DFT-r2SCAN run on PtPd2Sr2 (C2/c) finished: absorption cross section per particle volume (C_abs/V) for a small sphere immersed in water, 400 to 700 nm = 18 μm²/μm³, absorption cross section per particle volume (C_abs/V) for a small sphere immersed in water, 700 to 1350 nm = 6.6 μm²/μm³
DFT-r2SCAN run on RbCu2SnF8 (P-1) finished: net spin moment = 0.1 Bohr magnetons per atom
r2SCAN + spin-orbit coupling run on Fe4Hf5Sc (P4/mmm) finished: spin magnetization = 0.23 T
DFT-PBEsol run on Sc2YGaN4 (R3m), on the lattice of Sc2InGaN4 finished: lowest optical-branch frequency at the BZ center (negative for an imaginary mode) = 106.0 1/cm, direction-averaged optical dielectric constant = 10.59, n∞ (orientational average) = 3.254
r2SCAN+D3(BJ) run on β-indium monoselenide (P63/mmc), +1% biaxial strain parallel to (0001) finished: atomic volume = 30 Å³ per atom
DFT-r2SCAN run on HfIrCu (Cmcm) finished: C44 = 61.4 GPa, C55 = 94.2 GPa, C66 = 67.1 GPa
DFT-r2SCAN run on Ag2ScY (Fm-3m) finished: B0 = 79 GPa
r2SCAN+rVV10 run on single-layer PtS2 supported on NiAl(110) (remark: the sheet didn't stay whole) finished: unrelaxed W_sep = 1.442 J/m^2, height of the monolayer above the substrate surface = 2.16 Å, contact work function = 4.911 eV, vacuum level shift on adding the 2D layer = 0.405 eV
DFT-r2SCAN run on Ca4Ni4Ge3 (Cmcm) finished: Fermi-level density of states = 0.42 per eV per atom
DFT-r2SCAN run on Sn4Pt2CaSr (Amm2) (remark: metallic, and in good metals electrons carry most of the heat) finished: bulk/shear modulus ratio = 2.41, longitudinal wave velocity = 3.45 km s⁻¹, transverse sound velocity = 1.78 km s⁻¹, average speed of sound = 2.00 km s⁻¹, characteristic Debye temperature Θ = 206 K, minimum phonon thermal conductivity = 0.47 W/mK
DFT-r2SCAN run on Ga9ScY2 (P4/mmm), Va_Ga (q = 0) (site 3 of 4), periodic cell with 48 atoms finished: electronic DOS in a window of about ±0.4 eV centered on the Fermi energy = 0.353 states/eV per atom
DFT-r2SCAN run on Pt12Y3Sb (P4/mmm) finished: 4d orbital population per Y atom (occupied states) = 2.2, centre of gravity of the occupied Y 4d states with respect to the Fermi energy = -3.42 eV, 5d orbital population per Pt atom (occupied states) = 9.0, centre of gravity of the occupied Pt 5d states with respect to the Fermi energy = -3.14 eV, 5s orbital population per Sb atom (occupied states) = 1.7, centre of gravity of the occupied Sb 5s states with respect to the Fermi energy = -10.26 eV
r2SCAN+rVV10 run on Si0.45Al0.32P0.23O1.96 glass (remark: a learned potential made the glass) finished: Cahill-Watson-Pohl minimum thermal conductivity at T = 300 K = 1.1 W/mK, high-temperature limit of the Cahill-Pohl minimum thermal conductivity = 1.2 W/mK, compressional wave velocity = 5.90 km s⁻¹, S-wave velocity = 3.45 km s⁻¹
r2SCAN with HSE06 band edges run on Zn3Se2S (Cc), F_Se, on the 4a site, fractional coordinates 0.38, 0.25, 0.63 finished: emission FWHM at 300 K for hole capture in charge state -1 = 0.46 eV
DFT-r2SCAN run on ZnPd9Nb2 (P4/mmm) finished: E_f = -0.4 eV per atom
DFT-r2SCAN run on phi-Al10Mn3, Va_Mn (q = 0), Mn-rich conditions finished: formation energy E_f = 1.4 eV
DFT-r2SCAN run on GaAgCoLa2 (P21/m) finished: shear modulus of elasticity = 14.9 GPa, Young's modulus = 39.6 GPa, Poisson ratio = 0.33, mass per unit volume = 6.98 g cm⁻³, bulk modulus = 30.9 GPa, AU = 1.4
DFT-r2SCAN run on SrBi2SnO6 (R3) (remark: signs depend on the cell's orientation) finished: Pockels coefficient r51 = -12.5 pm/V, Pockels coefficient r13 = -12.5 pm/V, Pockels coefficient r33 = -11.4 pm/V, Pockels coefficient r22 = -8.79 pm/V, Pockels coefficient r41 = -5.93 pm/V, Pockels coefficient r11 = -5.13 pm/V
r2SCAN+U+rVV10 run on Mn2TlCl5 (Cmcm) finished: occupied Cl 3p band center relative to the valence band maximum = -2.37 eV
DFT-r2SCAN run on Mg10Si3O18H4 (Pnnm) finished: bulk/shear modulus ratio = 1.53, longitudinal wave velocity = 9.27 km s⁻¹, transverse sound velocity = 5.48 km s⁻¹, average speed of sound = 6.07 km s⁻¹, characteristic Debye temperature Θ = 873 K, minimum phonon thermal conductivity = 2.6 W/mK; vs expt.: longitudinal speed of sound 9.23 km/s (superhydrous B, Hill average of single-crystal elastic constants), transverse speed of sound 5.4 km/s (superhydrous B, Hill average of single-crystal elastic constants)
DD-RSH-CAM run on Zn2Si2AsP3 (C2), Va_P, Wyckoff position 2b at (0, 0.74, 0.5) finished: (+/0) level relative to the valence band maximum = 0.79 eV, (+/0) level's depth below the conduction band minimum = 1.14 eV, (0/-) level relative to the valence band maximum = 0.87 eV, (0/-) level's depth below the conduction band minimum = 1.06 eV
sX-LDA run on lead tetrachloride (I-42m), under 4.5 GPa finished: lowest optical-branch frequency at the BZ center (negative for an imaginary mode) = 66.85 1/cm
DFT-HSE06 run on AlMgYGeO6 (C2/c) finished: computed bandgap energy = 5.5 eV
Kwant, on bands from HSE06 with spin-orbit coupling run on chalcopyrite CuAlSe2 (I-42d) finished: tunnel diode peak current density JP = -1.2 log₁₀ of A/cm², zero-bias specific tunnel resistance = -0.4 log₁₀ of Ω cm², tunneling current density at 0.3 V reverse bias = 1.03 log₁₀ of A/cm²
DFT-r2SCAN run on SnRhSr (C2/m) finished: plasma frequency ωp = 3.03 eV, √⟨v_F²⟩ = 4.79 ×10⁵ m/s, interconnect figure of merit ρλ = 27.5 ×10⁻¹⁶ Ω m², ħω_p,min = 1.37 eV, maximum Drude plasma frequency = 4.66 eV, ρλ product along the best axis = 12.5 ×10⁻¹⁶ Ω m²
r2SCAN+rVV10 run on silver(II) fluoride (Pbcn), for T = 300 K finished: intragrain lattice thermal conductivity along a for a grain size of 100 nm = 1.2 W/mK, single-grain lattice thermal conductivity κl (b axis, 100 nm grain) = 1.0 W/mK, intragrain lattice thermal conductivity along c for a grain size of 100 nm = 2.0 W/mK
r2SCAN+U run on ordered Ba0.2Sr0.8O (C2/m) finished: E_f = -3.0 eV per atom
an optimally tuned hybrid (PBE-based) run on Al3O7P (R3m) finished: computed difference between the minimum direct gap and the fundamental gap with the optimally tuned hybrid functional = 0.07 eV, SR exact-exchange weight from optimal tuning = 36.6 %, position variance ⟨r²⟩ − ⟨r⟩² of the tuning Wannier function = 0.99 Å²
DFT-r2SCAN run on Bi2Ba2Si4O13 (C2/c) finished: Ba rms displacement from equilibrium along a, ⟨u_a²⟩^(1/2), at 298 K = 0.103 Å, √⟨u_b²⟩ of Ba at 298 K = 0.095 Å, rms displacement of Ba along c at 298 K = 0.086 Å, Bi rms displacement from equilibrium along a, ⟨u_a²⟩^(1/2), at 298 K = 0.081 Å, √⟨u_b²⟩ of Bi at 298 K = 0.087 Å, rms displacement of Bi along c at 298 K = 0.077 Å
DFT-r2SCAN run on Cu5NiSc6 (Cmmm) finished: Re(ε) at 633 nm = -2.3, imaginary permittivity ε″ at 633 nm = 6.6
DFT-r2SCAN run on bcc rubidium finished: C11 = 3.1 GPa, C12 = 2.4 GPa, C44 = 1.8 GPa; vs expt.: C11 2.96 GPa (bcc), C12 2.44 GPa (single crystal, 298 K), C44 1.71 GPa (cubic, single crystal, 170 K)
DFT-r2SCAN run on GaZr2 (P-62m) finished: B0 = 111 GPa